Zn2InO2(PO4) (space group C2/c, #15); r2SCAN; energy above the hull (EAH) 36 meV per atom; crystal binding energy relative to isolated atoms 4.55 eV/atom; density 5.32 g cm⁻³
LiYOTe (space group P4/nmm, #129); r2SCAN; energy above the hull (EAH) 45 meV per atom; crystal binding energy relative to isolated atoms 5.14 eV/atom; density 5.12 g cm⁻³; formation energy with SOC -2.433 eV/atom
Ag2HgGeS4 (space group I-42m); r2SCAN; energy above the hull (EAH) 11 meV per atom; crystal binding energy relative to isolated atoms 3.03 eV/atom; density 5.53 g cm⁻³; formation energy with SOC -0.289 eV/atom; vs expt.: Ag2HgGeS4 (orthorhombic): density = 5.629 g/cm³ (X-ray density)
KNaCoO3 (space group C2/c, #15); r²SCAN+U; energy above the hull (EAH) 31 meV per atom; density 3.51 g cm⁻³
Na2S5 (space group Pnma); r2SCAN; energy above the hull (EAH) 0.0 meV per atom; crystal binding energy relative to isolated atoms 3.03 eV/atom; density 2.11 g cm⁻³; vs expt.: density = 2.08 g/cm³
C2H8NCl (space group P21/m); r²SCAN+rVV10; energy above the hull (EAH) 51 meV per atom; crystal binding energy relative to isolated atoms 3.76 eV/atom; density 1.32 g cm⁻³
NiPt2S4 (space group Fd-3m, #227); r2SCAN; energy above the hull (EAH) 43 meV per atom; crystal binding energy relative to isolated atoms 4.43 eV/atom; density 8.14 g cm⁻³; formation energy with SOC -0.454 eV/atom
Cs3BiV2O8 (space group P-3m1, #164); r2SCAN; energy above the hull (EAH) 0.0 meV per atom; crystal binding energy relative to isolated atoms 4.90 eV/atom; density 5.06 g cm⁻³; formation energy with SOC -2.265 eV/atom
Sc2AlF9 (space group P-3m1, #164); r2SCAN; energy above the hull (EAH) 6 meV per atom; crystal binding energy relative to isolated atoms 5.75 eV/atom; density 2.72 g cm⁻³
Mg2Al4Si5O18 (space group Cccm); r2SCAN; energy above the hull (EAH) 0.0 meV per atom; crystal binding energy relative to isolated atoms 6.32 eV/atom; density 2.50 g cm⁻³; vs expt.: density = 2.6 g/cm³ (cordierite)
C11H11ClN2O4 (space group P21, #4); r²SCAN+rVV10; energy above the hull (EAH) 255 meV per atom; crystal binding energy relative to isolated atoms 4.91 eV/atom; density 1.65 g cm⁻³
Rb2PbCr2O8 (space group R-3m, #166); r2SCAN; energy above the hull (EAH) 0.0 meV per atom; crystal binding energy relative to isolated atoms 4.60 eV/atom; density 4.85 g cm⁻³; formation energy with SOC -1.951 eV/atom